r2SCAN+rVV10 gives the (100) surface of galena (PbS) (space group Fm-3m) (ending in PbS over PbS) a calculated band gap at the surface of 0.58 eV.
r2SCAN+rVV10 predicts that the (1 0 0) face of Ba2S3Zn (space group Pnma) (Ba termination above S (out of ZnS), half a plane of Ba, S, Zn (out of ZnS) and S) has a calculated band gap at the surface of 1.45 eV.
r2SCAN+U gives the (1 0 -1) face of BaMn3O14P4 (space group P2_1/c) (half a plane of O termination above Mn, half a plane of O, half a plane of O, P, half a plane of O and O) a calculated band gap at the surface of 3.02 eV.
DFT-r2SCAN predicts that the (100) surface of CsC2O2 (space group C2/m) (ending in Cs over 2 O) has a calculated band gap at the surface of 2.92 eV.
DFT-r2SCAN predicts that the (1 0 0) face of FMnSbSr (space group P4/nmm) (FMnSbSr termination above FMnSbSr) has a calculated band gap at the surface of 0.50 eV.
DFT-r2SCAN gives the (10-11) face of 2H-CuO2Y (space group P6_3/mmc) (half a plane of Y termination above O) a calculated band gap at the surface of 1.85 eV.
DFT-r2SCAN predicts that the (0 1 0) face of AuNaO2 (space group Cmcm) (Na termination above 2 O) has a calculated band gap at the surface of 1.48 eV.
DFT-r2SCAN gives the (3-2-12) face of AlB6BiO18Sr6 (space group R-3) (half a plane of O termination above O, half a plane of O and O) a calculated band gap at the surface of 3.78 eV.